With r2SCAN, we obtain for CaIr in I4_1/amd a cell volume V of 387.7 Å³ and a number of formula units Z of 8.

Calculations on K2WAgCl6 in Fm-3m with PET-MAD-S 1.6 (machine-learned potential) yield a cell volume V of 1060 Å³ and a number of atoms in the cell of 40.

Calculations on HfZrAl in P6_3/mmc with BEEF-vdW yield a cell volume V (6 atoms) of 121.8 Å³ and a volume per atom of 20.30 Å³.

Calculations on MnIr3O4F6 in Fm-3m with PBE+U yield a cell volume V (112 atoms) of 1258 Å³.

With PBEsol, we obtain for Ni (nickel) in Fm-3m a cell volume V of 41.44 Å³ and a number of atoms in the cell of 4.

Calculations on Hf3S5Te in R3 with rVV10 yield a cell volume V (hexagonal axes) of 667.8 Å³ and a number of atoms in the cell of 27.

Calculations on Sr2ZrTiO6 in C2/m with MACE-MPA-0+D3(BJ) (machine-learned potential) yield a cell volume V of 261.3 Å³, a number of formula units Z of 2 and a volume per atom of 13.07 Å³.

Calculations on Ti6N2O in P-31m with SevenNet-l3i5 (machine-learned potential) yield a cell volume V (Z = 1) of 113.4 Å³.

Calculations on Li2Pb2Se3 in C2/m with PET-OMAD-S (machine-learned potential) yield a cell volume V (14 atoms) of 342.8 Å³.

Calculations on Sc9Co4Ga2Ge in P4/mmm with r2SCAN yield a cell volume V of 286.6 Å³ and a number of atoms in the cell of 16.

Calculations on Ti3Mo5 in Pbam with r2SCAN yield a cell volume V (Z = 2) of 254.0 Å³ and a volume per atom of 15.88 Å³.

With MS2, we obtain for AgCu3Ni2Sn2 in R3m a cell volume V (hexagonal axes) of 335.6 Å³ and a number of atoms in the cell of 24.

Calculations on TiAl (titanium aluminide) in P2/m with PBEsol yield a cell volume V (Z = 3) of 95.33 Å³ and a volume per atom of 15.89 Å³.

Calculations on CoMn8 in I4/mmm with HISS (remark: not the ground state; doubtful) yield a cell volume V (18 atoms) of 184.7 Å³.

Calculations on Al2CO (aluminum monoxycarbide) in Ima2 with PET-OMat-S (machine-learned potential) yield a cell volume V of 371.0 Å³ and a number of formula units Z of 8.

With PET-OMAD-S (machine-learned potential), we obtain for Ta2PdSi2 in Immm a cell volume V (10 atoms) of 149.0 Å³ and a volume per atom of 14.90 Å³.

Calculations on ZrGe3O8 in C2/m with PBEsol yield a cell volume V (Z = 2) of 245.7 Å³.

Calculations on C12H4I4Te2S4 in P-1 with HSE06+D3(BJ) yield a cell volume V (26 atoms) of 497.3 Å³.

With r2SCAN, we obtain for YSBr in Pnma a cell volume V of 308.6 Å³ and a number of atoms in the cell of 12.

Calculations on B2 AgCd with r2SCAN yield a cell volume V (Z = 1) of 37.30 Å³.

Calculations on Bi2Ti3O9 in Cc with r²SCANh yield a cell volume V of 703.9 Å³ and a number of formula units Z of 4.

With r2SCAN, we obtain for Sr3V2O3S4 in P6_3 a cell volume V of 477.8 Å³ and a number of atoms in the cell of 24.

Calculations on AgNbO3 (silver niobium oxide) in Cmcm with MACE-MPA-0 (machine-learned potential) yield a cell volume V of 505.5 Å³ and a number of atoms in the cell of 40.

With PBE+U, we obtain for LiMgVF7 in C2 a cell volume V of 467.6 Å³ and a number of atoms in the cell of 40.

With GAM, we obtain for BaSr5SPo3Te2 in Cm a cell volume V of 972.2 Å³ and a number of formula units Z of 2.

Calculations on BaSrAg4Sn2S4Se4 in P2 with PBEsol yield a cell volume V of 400.2 Å³ and a number of atoms in the cell of 16.

With rigid-ion Morse (force field), we obtain for BaZrO3 (BZO) in I4/mcm (remark: doubtful) a cell volume V of 295.6 Å³ and a number of atoms in the cell of 20.

With r²SCAN+U, we obtain for InTiF4 in Cmc2_1 a cell volume V of 380.9 Å³, a number of formula units Z of 4 and a volume per atom of 15.87 Å³.

With r2SCAN, we obtain for RePd4Ag in Pmmm a cell volume V (6 atoms) of 90.65 Å³.

Calculations on 1T-HfTe2 in P-3m1 with rev-vdW-DF2 yield a cell volume V of 89.58 Å³ and a number of formula units Z of 1.

Calculations on SrPtGe3 in I4mm with PBEsol yield a cell volume V of 202.9 Å³, a number of formula units Z of 2 and a volume per atom of 20.29 Å³.

Calculations on Hf2CoZnGe2 in P3m1 with PBEsol yield a cell volume V of 93.96 Å³, a number of formula units Z of 1 and a volume per atom of 15.66 Å³.